First-principles data

ZrNiCuAl (P63mc) by rVV10 => unit cell volume (8 atoms) 123.1 Å³
C10H7Br2NO3S (P-1) by HSE06+D3 => unit cell volume (Z = 2) 619.8 Å³, volume per atom 12.91 Å³
TaNb4 (I4/m) by r2SCAN meta-GGA => unit cell volume 180.2 Å³, number of formula units Z 2, volume per atom 18.02 Å³
Ta6W5Al (Immm) by r2SCAN meta-GGA => unit cell volume (Z = 2) 403.4 Å³
BaBi2S4 (R-3m) by DFT-LDA => unit cell volume (hexagonal axes) 553.6 Å³, number of atoms in the cell 21
MnCoGa (P3m1) by r2SCAN meta-GGA => unit cell volume (6 atoms) 73.98 Å³, volume per atom 12.33 Å³
In2AuSb3 (P-3m1) by r2SCAN meta-GGA => unit cell volume 159.9 Å³, number of formula units Z 1
cesium hexafluorohafnate (P-3m1) by HSE06 hybrid DFT => unit cell volume (Z = 1) 184.9 Å³, volume per atom 20.54 Å³
ordered InAs0.875Sb0.125 (P-4m2) by r2SCAN meta-GGA => unit cell volume (16 atoms) 469.1 Å³
Bi4HgSe7 (C2/m) by r²SCAN+rVV10 => unit cell volume (24 atoms) 684.2 Å³, volume per atom 28.51 Å³
Y5Te4I (I4/m) by r²SCAN+rVV10 => unit cell volume (20 atoms) 592.8 Å³
Rb3VCO8 (Cm) by DFT (PBEsol) => unit cell volume 425.4 Å³, number of formula units Z 2
MgCdCr4Se8 (F-43m) by PBEsol+U => unit cell volume 1248 Å³, number of formula units Z 4
RbNaAu (P4/nmm) by r2SCAN meta-GGA => unit cell volume (6 atoms) 204.1 Å³
Al5AsSb4 (Cm) by DFT (PBEsol) => unit cell volume 556.8 Å³, number of formula units Z 2, volume per atom 27.84 Å³
MgIn2Se2S2 (C2) by DFT (PBEsol) => unit cell volume 366.7 Å³, number of atoms in the cell 14, volume per atom 26.20 Å³